Task: estimate the r2SCAN result for TiBa$_{2}$OF$_{6}$ in Cc.
Answer: minimum titanium–oxygen bond distance d$_{min}$ 1.73 angstrom, minimum titanium–fluorine bond distance d$_{min}$ 1.90 angstrom and minimum barium–fluorine bond distance d$_{min}$ 2.58 angstrom

Measurements on unstrained ZnO (P63mc) find a thermal conductivity of 54 W/(m K) (single crystal, along c, 300 K). Measurements on unstrained ZnO (wurtzite, P63mc) find a thermal conductivity of 60 W/(m K) (300 K) and a thermal conductivity of 60 W/(m K) (in the basal plane).
Task: estimate the PBEsol result for ZnO in F-43m (+4.5% axial strain in the [001] direction).
Answer: lowest zone-center optical phonon frequency (negative if imaginary) 368.9 cm-1, orientation-averaged phonon thermal conductivity at room temperature 48.77 W m⁻¹ K⁻¹, phonon thermal conductivity perpendicular to the c-axis at room temperature 47.34 W m⁻¹ K⁻¹, κ$_{ph}$ ∥ c at room temperature 51.65 W m⁻¹ K⁻¹ and average lattice thermal conductivity of the isotopically pure crystal at room temperature 54.24 W m⁻¹ K⁻¹

Q: What does r2SCAN give for IrCu$_{2}$Sr$_{3}$O$_{9}$ in P-3m1?
A: The 4d-projected local density of states at the Fermi level per eV per strontium atom is 0.020, the 3d-projected local density of states at the Fermi level per eV per copper atom is 0.13, the 5d-projected local density of states at the Fermi level per eV per iridium atom is 0.70 and the 2p-projected local density of states at the Fermi level per eV per oxygen atom is 0.17.

Q: What does r2SCAN+rVV10 give for PaYS$_{4}$ in C2/m?
A: The Y RMS displacement per axis at 0 K is 0.045 angstrom, the Pa RMS displacement per axis at 0 K is 0.033 angstrom and the S RMS displacement per axis at 0 K is 0.053 angstrom.

Q: What does LDA give for Au$_{3}$Ir in Pm-3m?
A: The C$_{44}$ is 77.63 GPa and the isotropic Poisson ratio (VRH) is 0.420.

Q: What does r2SCAN give for the neutral V$_\text{Ti}$ defect in hexagonal TiB$_{2}$ (Ti-rich limit)?
A: The E$_{f}$ (unrelaxed) is 5.50 eV and the change in net magnetisation is 0.0 Bohr magnetons.

Q: What does r2SCAN with HSE06 band edges give for the F$_\text{O}$ defect in CrVO4-type VInO$_{4}$ (8f (0, 0.25, 0.05)) (remark: further charges may be stable)?
A: The emission linewidth at room temperature for hole capture by the 0 charge state is 0.69 eV.

Q: What does r2SCAN give for Au$_{2}$Cu$_{4}$Ni$_{3}$ in C2/m?
A: The net magnetic moment μ is 0.07 μ_B/atom.

Task: estimate the HSE06 result for Sm$_{2}$C$_{2}$Te in C2/m.
Answer: volume 21.1 Å3/atom

Q: What does r2SCAN+rVV10 give for GaLaSr$_{2}$O in P4/mmm?
A: The minimum strontium–oxygen bond distance d$_{min}$ is 2.51 angstrom, the minimum lanthanum–oxygen bond distance d$_{min}$ is 2.54 angstrom and the minimum lanthanum–gallium bond distance d$_{min}$ is 3.55 angstrom.

Task: estimate the AM05 result for the neutral V$_\text{Co}$ defect (site 2 of 4) in Co$_{8}$ZrSc$_{3}$ in R3m (36-atom supercell, referenced to the pure elements) (remark: doubtful: it includes the strain energy of another functional's geometry).
Answer: energy of formation 2.25 eV

Task: estimate the HSE06 with r2SCAN's spin-orbit shift result for the ZrSSe/Mo$_{x}$W$_{1-x}$Te$_{2}$ (x = 0.75) vdW heterojunction (remark: unreliable, as it has next to no gap).
Answer: calculated band gap E$_{g}$ of Mo$_{0.75}$W$_{0.25}$Te$_{2}$ 1.33 eV and calculated band gap E$_{g}$ of ZrSSe 1.38 eV

Task: estimate the r2SCAN+rVV10 with HSE06 band edges result for the Cl$_\text{O}$ defect in SnTiO$_{3}$ in P2$_{1}$/m (2e site (0.81, 0.25, 0.33)).
Answer: ε(+/0) − E$_{v}$ 1.99 eV, E$_{c}$ − ε(+/0) 1.10 eV, ε(0/−) − E$_{v}$ 2.60 eV and E$_{c}$ − ε(0/−) 0.49 eV

Task: estimate the r2SCAN result for SnLa$_{3}$Ge in Fmmm.
Answer: ρλ figure of merit along the worst transport axis 165 ×10⁻¹⁶ Ω m²

Q: What does HSE06 with spin–orbit coupling give for holes in V2O5 in C2/m?
A: The 300 K Seebeck coefficient when doped to 1e+18 carriers per cubic centimeter is 745 μV K⁻¹, the 300 K Seebeck coefficient when doped to 1e+19 carriers per cubic centimeter is 547 μV K⁻¹, the 300 K Seebeck coefficient when doped to 1e+20 carriers per cubic centimeter is 351 μV K⁻¹ and the 300 K Seebeck coefficient when doped to 1e+21 carriers per cubic centimeter is 166 μV K⁻¹.

Q: What does BLYP give for BiPd$_{2}$Cu$_{6}$Sb in P-6m2 (remark: doubtful: it includes the strain energy of another functional's geometry)?
A: The ΔE$_{f}$ is 0.30 eV/atom.

Q: What does r2SCAN+rVV10 give for In$_{4}$CuAg$_{3}$Te$_{8}$ in P-4?
A: The electron eff. mass (ab plane) is 0.070 m_e and the electron effective mass m$_{e}$* along the c direction is 0.071 m_e.

Task: estimate the r2SCAN+rVV10 with HSE06 band edges result for aluminum nitride (10-10) [P6$_{3}$mc] on a nickel chloride (0001) [R-3m] substrate.
Answer: valence band offset E$_{v}$(AlN) − E$_{v}$(NiCl$_{2}$) 1.31 eV and conduction band offset E$_{c}$(AlN) − E$_{c}$(NiCl$_{2}$) 2.72 eV

Task: estimate the r2SCAN+rVV10 result for C$_{15}$H$_{12}$BrFN$_{2}$O$_{4}$ in P1.
Answer: electron occupation of the 2p subshell per nitrogen atom 1.9, normalized first moment of the occupied N 2p projected density of states about the VBM -7.71 eV, electron occupation of the 4p subshell per bromine atom 5.0, normalized first moment of the occupied Br 4p projected density of states about the VBM -1.75 eV, electron occupation of the 2p subshell per fluorine atom 5.2 and normalized first moment of the occupied F 2p projected density of states about the VBM -5.67 eV

Task: estimate the HSE06 result for Li4VI6F in Cm.
Answer: calculated electronic band gap 1.94 eV

Q: What does r2SCAN give for Sc2MnAl3 in P63/mmc?
A: The magnetic moment on the scandium atom is -0.04 Bohr magnetons, the magnetic moment on the manganese atom is 3.48 Bohr magnetons and the magnetic moment on the aluminum atom is -0.04 Bohr magnetons.

When Ba2SiO4 (Pnma) is measured, the formation enthalpy is -2284.9 kJ/mol (298 K).
Task: estimate the BEEF-vdW result for orthorhombic Ba2SiO4 in Pnma.
Answer: ΔE$_{f}$ -3.06 eV/atom

Task: estimate the r2SCAN result for GaCo$_{2}$Nb$_{2}$ in Immm.
Answer: Co quadrupolar coupling constant C$_{Q}$ (absolute value) 31.1 MHz, position of the highest-frequency peak in the cobalt NQR spectrum 6.27 MHz, electric field gradient (EFG) V$_{zz}$ at gallium nuclei 7.82 ×10²¹ V/m², electric field gradient asymmetry η at the gallium nucleus 0.72, Ga quadrupolar coupling constant C$_{Q}$ (absolute value) 32.3 MHz and position of the highest-frequency peak in the gallium NQR spectrum 17.5 MHz

Task: estimate the r2SCAN result for YIr4In in F-43m.
Answer: average volume of yttrium atoms by Bader partitioning 13.5 Å3, average volume of iridium atoms by Bader partitioning 18.6 Å3 and average volume of indium atoms by Bader partitioning 16.4 Å3